Computed values

1. dysprosium sesquioxide (Dy₂O₃) [Ia3̄], Ru in an interstitial position, under the most favorable growth conditions for the defect: r2SCAN with HSE06 band edges (remark: further charges may be stable) energy of formation for net charge -2 with the electron chemical potential at the VBM 14.76 eV
2. TiP₂S₆ [Fdd2]: r2SCAN+rVV10 shifted to the HSE06 gap refractive index at 589 nm for light polarized along a 2.60, refractive index along the b axis at 589 nm 2.81, refractive index n in the crystallographic c direction at λ = 589 nm 3.12